Ir(100)/NbAs(001) interface; r2SCAN+rVV10; shortest distance across 2.43 Å
Ta2FeCoIr2Zn2 in P-4m2; r2SCAN; mean Bader basin volume (Ta) 12.9 Å³; mean Bader basin volume (Fe) 12.2 Å³; mean Bader basin volume (Co) 12.4 Å³; mean Bader basin volume (Ir) 20.3 Å³; mean Bader basin volume (Zn) 11.1 Å³
Cl6 Pt1 Ra1 in R-3m, (0001) in-plane biaxial strain of -0.75%; r2SCAN; median energy of the optical transitions 6.239 eV; energy relative to the unstrained cell 0.615 meV/atom; mean in-plane stress, positive in tension -0.295 GPa
N2 Po1 Zr2(0001) surface in P6_3/mmc; the study of adsorption in HSE06+D4 (starting from r2SCAN's structures); adsorption energy of H by HSE06+D4 -0.64 eV
AgAlS2(101)/BaSnO3(110) interface, fit 2; r2SCAN+rVV10; work of separation 1.60 J/m²; shortest distance across 1.76 Å; interface dipole 1.49 eV
RuSb2(110)/SiC(110) (F-43m) interface; r2SCAN+rVV10; work of separation 2.13 J/m²; shortest distance across 2.17 Å; interface dipole -1.06 eV
Pb5S2Se3 in I4/mmm; MACE-MPA-0 (machine-learned potential); volume 29.1 Å³/atom
calcium-ferrite-type CaCo2O4, Li on the Ca site (Li_Ca), under the most favorable growth conditions for the defect; r2SCAN with HSE06 band edges; formation energy with Fermi level in mid gap 0.73 eV